Computed values

N1 Nb2 in P$\bar{3}$m1
functional: DFT-PBE
cell volume (3 atoms): 41.31 Å³

Ba1 Sr4 in R$\bar{3}$m
functional: rev-vdW-DF2
unit-cell volume (hexagonal axes): 841.0 Å³
number of formula units Z: 3
volume per atom: 56.07 Å³